Computed values

SrCdAsI (space group R-3m), on the lattice of SrZnAsI by PET-OMat-S+D3(BJ) (machine-learned potential) => minimum optical phonon frequency ω_min at the Γ point (imaginary modes negative) 30.62 cm^-1
HfCs2Br5I (space group No. 107), uniaxial [110] strain of -2% by HSE06 => computed band-gap energy 3.78 eV
Au2Pt3Ba(0001) surface (space group No. 191), outermost layer 3 Pt, subsurface BaAu2 and, on the other side, outermost layer BaAu2, subsurface 3 Pt by r2SCAN => surface energy averaged over both terminations 1.53 J/m^2, tensile surface stress averaged over both faces and all in-plane directions 1.5 N/m
GaMn2Ti (space group No. 225), keeping the WMn2Ga lattice by r²SCAN+rVV10 (remark: doubtful) => total magnetic moment per atom 1.17 μB per atom